Task: estimate the r2SCAN+rVV10 with HSE06 band edges result for Bi$_2$Se$_3$(0001) on a Si$_2$N$_2$O(110) substrate.
Answer: valence offset (film less substrate) 0.87 eV

Q: What does r2SCAN+rVV10 with HSE06 band edges give for Fmmm Cs2P3(001) on Pm-3m RbAu(110)?
A: The valence offset (film less substrate) is 0.141 eV and the conduction offset (film less substrate) is 1.35 eV.

Q: What does r2SCAN+rVV10 with HSE06 band edges give for RbHoO$_2$(0001) on a hexagonal MoTe$_2$(0001) substrate (remark: 4f levels left out)?
A: The valence offset (film less substrate) is 0.137 eV and the conduction offset (film less substrate) is 3.99 eV.

Q: What does r2SCAN+rVV10 with HSE06 band edges give for PdSe(001) on a GaP(100) substrate?
A: The valence offset (film less substrate) is -0.240 eV and the conduction offset (film less substrate) is -1.54 eV.

Q: What does r2SCAN+rVV10 with HSE06 band edges give for KPrS$_2$(10$\bar{1}$4) on a hexagonal BN(0001) substrate (remark: 4f levels left out)?
A: The valence offset (film less substrate) is 1.42 eV and the conduction offset (film less substrate) is -1.02 eV.

Task: estimate the r2SCAN+rVV10 with HSE06 band edges result for AlGaAs$_2$(100) [zincblende (110)] on a ZnSnP$_2$(110) substrate (remark: not checked against measurements).
Answer: valence offset (film less substrate) 0.12 eV and conduction offset (film less substrate) 0.15 eV

Q: What does r2SCAN+rVV10 with HSE06 band edges give for Ge$_3$N$_4$(10$\bar{1}$0) on a LaOF(100) substrate?
A: The valence offset (film less substrate) is 0.71 eV and the conduction offset (film less substrate) is -1.86 eV.

Task: estimate the r2SCAN+rVV10 with HSE06 band edges result for 6H SiC(10$\bar{1}$0) on an AlN(10$\bar{1}$0) substrate.
Answer: valence offset (film less substrate) 1.90 eV and conduction offset (film less substrate) -0.832 eV

Q: What does r2SCAN+rVV10 with HSE06 band edges give for Ge(110) on a Ba$_2$MgWO$_6$(110) substrate, coincidence cell 2?
A: The valence offset (film less substrate) is 4.13 eV and the conduction offset (film less substrate) is 0.510 eV.

Q: What does r2SCAN+rVV10 with HSE06 band edges give for BP(110) on an orthorhombic perovskite BaTiO$_3$(010) substrate?
A: The valence offset (film less substrate) is 2.72 eV and the conduction offset (film less substrate) is 1.16 eV.

Task: estimate the r2SCAN+rVV10 with HSE06 band edges result for SrS(100) on a BAs(100) substrate.
Answer: valence offset (film less substrate) -1.75 eV and conduction offset (film less substrate) -0.0912 eV

Q: What does r2SCAN+rVV10 give for InAs(110) on a cubic CdSe(110) substrate?
A: The valence offset (film less substrate) is 0.70 eV.

Task: estimate the r2SCAN+rVV10 with HSE06 band edges result for Ba$_2$ZnAs$_2$(110) on a CaMoO$_4$(112) substrate.
Answer: valence offset (film less substrate) 4.40 eV and conduction offset (film less substrate) 0.694 eV

Q: What does r2SCAN+rVV10 with HSE06 band edges give for RbI(100) on a hexagonal MoS$_2$(0001) substrate?
A: The valence offset (film less substrate) is -0.299 eV and the conduction offset (film less substrate) is 2.86 eV.

Q: What does HSE06 hybrid DFT give for AgInS$_2$(110) on a ZnSnAs$_2$(110) substrate (remark: not checked against measurements)?
A: The valence offset (film less substrate) is -0.94 eV and the conduction offset (film less substrate) is -0.14 eV.

Q: What does r2SCAN+rVV10 with HSE06 band edges give for ZnGeAs$_2$(110) on a CuInSe$_2$(110) substrate?
A: The valence offset (film less substrate) is 0.376 eV and the conduction offset (film less substrate) is 0.656 eV.

Task: estimate the r2SCAN+rVV10 with HSE06 band edges result for Tb$_2$O$_2$Te(103) on a CaCd$_2$P$_2$(10$\bar{1}$1) substrate (remark: 4f levels left out).
Answer: valence offset (film less substrate) -0.18 eV and conduction offset (film less substrate) -0.04 eV

Task: estimate the HSE06 hybrid DFT result for BAs(111)A on a BeS(111)B substrate, coincidence cell 2 (remark: not checked against measurements).
Answer: valence offset (film less substrate) 2.92 eV and conduction offset (film less substrate) 0.60 eV

Task: estimate the r2SCAN+rVV10 with HSE06 band edges result for C2/c LaNbO4(22-1) on F-43m AlAs(111)A.
Answer: valence offset (film less substrate) -3.06 eV and conduction offset (film less substrate) 0.223 eV

Q: What does r2SCAN+rVV10 with HSE06 band edges give for Rb$_2$HgO$_2$(110) on a CaF$_2$(110) substrate?
A: The valence offset (film less substrate) is 3.39 eV and the conduction offset (film less substrate) is -2.71 eV.

Q: What does r2SCAN+rVV10 with HSE06 band edges give for Ag$_2$O$_3$(010) on a Si(100) substrate?
A: The valence offset (film less substrate) is -0.954 eV and the conduction offset (film less substrate) is -0.369 eV.

Task: estimate the r2SCAN+rVV10 with HSE06 band edges result for Fm-3m NaCl(110) on Fdd2 Sr3As4(110), fit 3.
Answer: valence offset (film less substrate) -4.39 eV and conduction offset (film less substrate) 1.16 eV

Q: What does r2SCAN+rVV10 with HSE06 band edges give for Te(10$\bar{1}$0) on a K$_2$HgO$_2$(101) substrate?
A: The valence offset (film less substrate) is 1.95 eV and the conduction offset (film less substrate) is -0.921 eV.

Task: estimate the r2SCAN+rVV10 with HSE06 band edges result for Sr$_2$Ta$_2$O$_7$(010) on a SnS(100) substrate.
Answer: valence offset (film less substrate) -2.88 eV and conduction offset (film less substrate) 0.248 eV